First-principles data

Co3Er2Ge5 (space group C2/c, No. 15); r²SCAN; μ_net without 4f moments 1.28 μB per formula unit; magnetization μ₀M without 4f moments 0.094 T; percentage spin polarisation at EF without 4f moments -8
Mn12Nd (space group I-4m2, No. 119); r²SCAN; μ_net without 4f moments 0.00 μB per formula unit
ErCoSi (space group Pnma); r²SCAN; μ_net without 4f moments 0.00 μB per formula unit